Simulation summary

Within r2SCAN meta-GGA, the Ti-Mo compound Ti₃Mo [Fm3̄m] is found to have a ⟨q_Bader⟩(Ti) of 0.75 e and a ⟨q_Bader⟩(Mo) of -2.24 e.
tantalum nickel boride (Ta₂NiB₂) [P4/mbm] was studied in r2SCAN meta-GGA, where its ⟨q_Bader⟩(Ta) equals 1.42 e, its ⟨q_Bader⟩(Ni) equals -0.43 e and its ⟨q_Bader⟩(B) equals -1.20 e.
Within r2SCAN meta-GGA, La3NiRh8 [R-3m] is found to have a ⟨q_Bader⟩(La) of 1.44 e, a ⟨q_Bader⟩(Ni) of -0.26 e and a ⟨q_Bader⟩(Rh) of -0.51 e.
potassium silver yttrium fluoride (KAg₂YF₆) [R3] was studied in r2SCAN meta-GGA, where its ⟨q_Bader⟩(K) equals 0.90 e, its ⟨q_Bader⟩(Ag) equals 0.77 e, its ⟨q_Bader⟩(Y) equals 2.38 e and its ⟨q_Bader⟩(F) equals -0.80 e.
SnGeTe3 [P-31m] was studied in r2SCAN+rVV10, where its ⟨q_Bader⟩(Sn) equals 0.73 e, its ⟨q_Bader⟩(Ge) equals 0.32 e and its ⟨q_Bader⟩(Te) equals -0.35 e.
Within r2SCAN meta-GGA, Nb2AuGa [P4/mmm] is found to have a ⟨q_Bader⟩(Nb) of 0.80 e, a ⟨q_Bader⟩(Au) of -1.41 e and a ⟨q_Bader⟩(Ga) of -0.20 e.
rubidium calcium vanadium fluoride (Rb₂CaVF₆) [Fm3̄m] was studied in r2SCAN+U, where its ⟨q_Bader⟩(Rb) equals 0.90 e, its ⟨q_Bader⟩(Ca) equals 1.66 e, its ⟨q_Bader⟩(V) equals 1.62 e and its ⟨q_Bader⟩(F) equals -0.85 e.
Within r2SCAN meta-GGA, the Ir-Pd-Zn compound IrPd₂Zn₈ [Immm] is found to have a ⟨q_Bader⟩(Ir) of -1.14 e, a ⟨q_Bader⟩(Pd) of -0.73 e and a ⟨q_Bader⟩(Zn) of 0.33 e.
Within r2SCAN+rVV10, cesium lanthanum lutetium sulfide (Cs₂LaLuS₄) [P3̄m1] is found to have a ⟨q_Bader⟩(Cs) of 0.78 e, a ⟨q_Bader⟩(La) of 1.90 e, a ⟨q_Bader⟩(Lu) of 2.02 e and a ⟨q_Bader⟩(S) of -1.37 e.
Ag2 Ba1 S1 Se3 V1 [P1] was studied in r2SCAN+rVV10, where its ⟨q_Bader⟩(Ag) equals 0.31 e, its ⟨q_Bader⟩(Ba) equals 1.49 e, its ⟨q_Bader⟩(V) equals 1.46 e, its ⟨q_Bader⟩(Se) equals -0.87 e and its ⟨q_Bader⟩(S) equals -0.96 e.
Within r2SCAN meta-GGA, As2 O7 Sr2 [C2/m] is found to have a ⟨q_Bader⟩(Sr) of 1.69 e, a ⟨q_Bader⟩(As) of 2.87 e and a ⟨q_Bader⟩(O) of -1.30 e.
Within r2SCAN meta-GGA, BaTi12S16 [Cm] is found to have a ⟨q_Bader⟩(Ba) of 1.62 e, a ⟨q_Bader⟩(Ti) of 1.58 e and a ⟨q_Bader⟩(S) of -1.29 e.
Within r2SCAN meta-GGA, the Zr-Mo-Rh compound Zr₂MoRh [Fm3̄m] is found to have a ⟨q_Bader⟩(Zr) of 1.35 e, a ⟨q_Bader⟩(Mo) of -0.98 e and a ⟨q_Bader⟩(Rh) of -1.71 e.
the Ca-Ir-Ga compound CaIr₂Ga₂ [I4/mmm] was studied in r2SCAN meta-GGA, where its ⟨q_Bader⟩(Ca) equals 1.47 e, its ⟨q_Bader⟩(Ir) equals -1.01 e and its ⟨q_Bader⟩(Ga) equals 0.27 e.
B1 Cu2 S4 Sr1 [I4̄2m] was studied in r2SCAN meta-GGA, where its ⟨q_Bader⟩(Sr) equals 1.52 e, its ⟨q_Bader⟩(Cu) equals 0.58 e, its ⟨q_Bader⟩(B) equals 1.66 e and its ⟨q_Bader⟩(S) equals -1.08 e.
molybdenum rhodium silicide (MoRhSi) [Pnma] was studied in r2SCAN meta-GGA, where its ⟨q_Bader⟩(Mo) equals 0.73 e, its ⟨q_Bader⟩(Rh) equals -1.08 e and its ⟨q_Bader⟩(Si) equals 0.35 e.